With r2SCAN+rVV10, we obtain for non-crystalline InSnGaOx (In:Sn:Ga = 64:29:7) (remark: a learned potential made the glass; this method failed its lab check; its conductivities tend to be low) a Allen-Feldman thermal conductivity at 300 K of 0.781 W/(m K) and a thermal diffusivity at 300 K of 0.316 mm²/s.
With r2SCAN with HSE06 band edges, we obtain for a Pd vacancy in cubic BiPdHo [F-43m] (in the growth regime where the defect forms most readily) a formation energy with Fermi level at valence band top (charge 0) of 0.48 eV.
With r2SCAN shifted to the HSE06 gap + SOC, we obtain for Pa(SO4)2Br [P-3m1] a refractive index at 589 nm (across c) of 2.01 and a refractive index at 589 nm (along c) of 2.52.
Calculations on Ca2Pt3AuGa4 [P-4m2] with r2SCAN meta-GGA yield a width of hyperbolic range of 0.00 eV and a mean interband ε2 from 800 to 2500 nm of 49.